Simulation summary

1. tetragonal sodium zirconium sulfide (Na₄ZrS₄) (space group P4₂/nmc, No. 137), face: (0 0 1): r2SCAN+rVV10 flatness of the minimum-surface-energy crystal shape 1